Calculated properties

Nb3MoGa2C2 (P3m1) by r2SCAN -> bulk modulus 193 GPa
BaCo3(P2O7)2 (No. 14) by Boltzmann equation in r2SCAN+U (remark: without scattering by spins) -> ratio of the best direction's lattice thermal conductivity to the worst's at 300 K by the Boltzmann equation in r2SCAN+U 1.34, lattice thermal conductivity in its worst direction at 300 K by the Boltzmann equation in r2SCAN+U 1.95 W/(m K), mean lattice thermal conductivity in r2SCAN+U at 300 K 2.30 W/(m K)
MnScN2 (No. 129) by r2SCAN -> density 5.13 g/cm³, energy above competing phases 23 meV/atom, cohesive energy 5.57 eV/atom, states at Fermi level 0.14 per eV per atom
Zn3MnSe4 (No. 215) by r2SCAN -> mean phonon frequency (Zn) 138 cm-1, mean phonon frequency (Mn) 177 cm-1, mean phonon frequency (Se) 146 cm-1
Cu2Sb-type MnAlGe (No. 129) by r2SCAN -> net magnetic moment 0.72 μB/atom; vs experiment: saturation moment per atom 0.567 μB (Cu2Sb type)
SrMgCu2Ga2 (No. 164) by r2SCAN -> elastic constant (C11) 144 GPa, elastic constant (C12) 43.8 GPa, elastic constant (C13) 22.2 GPa, elastic constant (C33) 114 GPa, elastic constant (C44) 28.8 GPa, elastic constant (C14) 7.1 GPa
V4Al5 (No. 139) by r2SCAN -> permittivity at 633 nm (ε1) 15, permittivity at 633 nm (ε2) 25
ErBi (No. 225), electron carriers by HSE06 -> Seebeck coefficient at 600 K (doping 1e+18 per cm³) -10 μV/K, Seebeck coefficient at 600 K (doping 1e+19 per cm³) -10 μV/K, Seebeck coefficient at 600 K (doping 1e+20 per cm³) -11 μV/K, Seebeck coefficient at 600 K (doping 1e+21 per cm³) -17 μV/K